Sr₂MgAu₄Al₃ (space group P-4m2); DFT-r2SCAN; resistivity rise at 300 K 0.35 % per K; resistivity at 77 K 6.9 μΩ cm; resistivity of 8nm wire along best of three axes at 300 K 43 μΩ cm; current weighted mean free path at 300 K 4.6 nm; Drude lifetime at 300 K 6.4 fs; electronic thermal conductivity by Wiedemann Franz at 300 K 22 W/(m K)
CsCl-type ZrRu; DFT-r2SCAN; resistivity rise at 300 K 0.37 % per K; resistivity at 77 K 0.76 μΩ cm; resistivity of 8nm wire along best of three axes at 300 K 30 μΩ cm; current weighted mean free path at 300 K 36 nm; Drude lifetime at 300 K 35 fs; electronic thermal conductivity by Wiedemann Franz at 300 K 120 W/(m K)
Nb₄Co₄Si₇ (space group I4/mmm); DFT-r2SCAN; resistivity rise at 300 K 0.40 % per K; resistivity at 77 K 6.4 μΩ cm; resistivity of 8nm wire along best of three axes at 300 K 62 μΩ cm; current weighted mean free path at 300 K 4.0 nm; Drude lifetime at 300 K 13 fs; electronic thermal conductivity by Wiedemann Franz at 300 K 11 W/(m K)
Mo₅B₂P (space group I4/mcm); DFT-r2SCAN; resistivity rise at 300 K 0.37 % per K; resistivity at 77 K 7.1 μΩ cm; resistivity of 8nm wire along best of three axes at 300 K 57 μΩ cm; current weighted mean free path at 300 K 2.1 nm; Drude lifetime at 300 K 4.0 fs; electronic thermal conductivity by Wiedemann Franz at 300 K 15 W/(m K)
Nb₈Ge (space group Fmmm); DFT-r2SCAN; resistivity rise at 300 K 0.36 % per K; resistivity at 77 K 13 μΩ cm; resistivity of 8nm wire along best of three axes at 300 K 73 μΩ cm; current weighted mean free path at 300 K 2.0 nm; Drude lifetime at 300 K 5.0 fs; electronic thermal conductivity by Wiedemann Franz at 300 K 9.5 W/(m K)